First-principles data

crystal & space group & functional & superconducting temperature by anisotropic Eliashberg theory [K] \\
\hline
Sc2TiN3 & I4/mmm, #139 & anisotropic Eliashberg theory in PBEsol & 6.3 \\
Y2PaRu2 & C2/c, #15 & anisotropic Eliashberg theory in PBEsol & 12.5 \\